Computed values

Compound	Space group	System	Method	Remark	Maximum phonon energy [meV]
hexagonal Zr5Sn3B	P63/mcm	-	r2SCAN	-	64
Ti3SnC2 MAX phase	-	-	PBEsol+SOC	-	83
Ba2IrO3	Immm	-	r2SCAN	-	98
B3 beryllium telluride	-	electrons	PBEsol on HSE06 bands	The power factor isn't converged with the carriers' mesh of wavevectors	66
tetragonal tricopper silicide	I4/mmm	-	r2SCAN	-	38
zinc-blende GaAs	F-43m	electrons	PBEsol on HSE06 bands	-	35